Compound  Space group  Case  Theory  Remark  Result
Tl2ZnSnS4  I-42m, #121  -  r²SCAN+rVV10  -  distance to the next valence band 1.03 eV
Cu2PdO3  Cccm  -  r²SCAN+U  -  bulk modulus 170 GPa
AlCdNaF$_6$  Pnma  evaluated at temperature T = 300 K  r²SCAN  -  median speed (heat carriers along the worst direction) 2.0 km/s; median lifetime (heat carriers along the worst direction) 8.4 ps
amorphous Ge47S53  -  -  r²SCAN+rVV10  a learned potential made the glass; this method failed its lab check; its conductivities tend to be low  Allen-Feldman thermal conductivity (100 K) 0.202 W/(m K); Allen-Feldman thermal conductivity (150 K) 0.227 W/(m K); Allen-Feldman thermal conductivity (200 K) 0.240 W/(m K); Allen-Feldman thermal conductivity (250 K) 0.247 W/(m K); Allen-Feldman thermal conductivity (400 K) 0.256 W/(m K); Allen-Feldman thermal conductivity (500 K) 0.258 W/(m K)